Within MACE-MPA-0 (machine-learned potential), CrCo7Rh (space group Imm2, no. 44) is found to have a conventional cell volume of 204.3 Å³ and a number of formula units Z of 2.
Within PBE+D3(BJ), B3PN2 (space group Imm2, no. 44) is found to have a cell volume V (12 atoms) of 92.10 Å³ and a volume per atom of 7.675 Å³.
BaFeRhP2 (space group I-4m2, no. 119) was studied in PET-OMat-S (machine-learned potential), where its unit cell volume (Z = 2) equals 192.4 Å³.
KTlCdZrS4 (space group I222, no. 23) was studied in PET-OMat-S+D3(BJ) (machine-learned potential), where its unit cell volume equals 396.6 Å³ and its number of atoms in the cell equals 16.
AlBN2 (space group Pmm2, no. 25) was studied in rev-vdW-DF2, where its volume of the unit cell (Z = 2) equals 86.46 Å³.
Within MS-PBEl, Tl2RbAsF6 (space group Fm-3m, no. 225) is found to have a cell volume (Z = 4) of 857.4 Å³ and a volume per atom of 21.44 Å³.
BaV6O11 (space group P6_3/mmc, no. 194) was studied in r²SCAN+U, where its cell volume equals 392.4 Å³ and its number of formula units Z equals 2.
Within r²SCAN+rVV10, Rb2K2OI2 (space group I4/mmm, no. 139) is found to have a unit cell volume of 502.0 Å³ and a number of formula units Z of 2.
Within DFT-r2SCAN, MoAl2 (space group P6222) is found to have a unit-cell volume of 136.8 Å³ and a number of formula units Z of 3.
Within DFT-PBEsol, AlIn3GaP3As2 (space group Pm, no. 6) is found to have a unit-cell volume of 485.5 Å³ and a number of atoms in the cell of 20.
CsCl-type LuRh was studied in DFT-PBE, where its volume of the unit cell (2 atoms) equals 37.96 Å³.
Within r²SCAN+rVV10, half-Heusler MgNiBi (space group F-43m) is found to have a cell volume V (Z = 4) of 235.3 Å³ and a volume per atom of 19.61 Å³.
Zr2PbGeS6Se2 (space group Cm, no. 8) was studied in rVV10, where its volume of the unit cell (24 atoms) equals 584.3 Å³.
Ge2STe (space group Cm, no. 8) was studied in MACE-MPA-0 (machine-learned potential), where its unit-cell volume equals 198.5 Å³ and its number of formula units Z equals 2.
Ga4Se3S2 (space group C2/m) was studied in BEEF-vdW, where its volume of the conventional unit cell equals 389.1 Å³ and its number of formula units Z equals 2.
ZrPdAuIn (space group F-43m) was studied in DFT-r2SCAN, where its unit cell volume equals 297.3 Å³, its number of atoms in the cell equals 16 and its volume per atom equals 18.58 Å³.
Within DFT-r2SCAN, Tc4Os3Al (space group P-1, no. 2) is found to have a conventional cell volume of 1126 Å³ and a number of atoms in the cell of 80.
Mg4Ga2N (space group I4_1/amd, no. 141) was studied in DFT-r2SCAN, where its unit cell volume equals 449.3 Å³, its number of formula units Z equals 4 and its volume per atom equals 16.05 Å³.
Zr4STe7 (space group P3m1) was studied in r²SCAN+rVV10, where its conventional cell volume equals 361.3 Å³, its number of formula units Z equals 1 and its volume per atom equals 30.11 Å³.
Within DFT-r2SCAN, MoIr5Al4 (space group P4/mmm, no. 123) is found to have a cell volume V (10 atoms) of 136.7 Å³.
Within DFT-r2SCAN, CrRu (space group P63/mmc) is found to have a unit cell volume of 150.7 Å³ and a number of atoms in the cell of 12.
ordered Sn0.5Si0.5O2 (space group Cmmm, no. 65) was studied in rigid-ion Morse (force field), where its unit-cell volume equals 121.0 Å³ and its number of atoms in the cell equals 12.
LiTlS (space group P4/nmm, no. 129) was studied in DFT-r2SCAN, where its unit cell volume equals 133.3 Å³ and its number of atoms in the cell equals 6.
HgB18As4P16 (space group P-42m, no. 111) was studied in DFT-r2SCAN, where its unit cell volume (Z = 1) equals 504.3 Å³ and its volume per atom equals 12.93 Å³.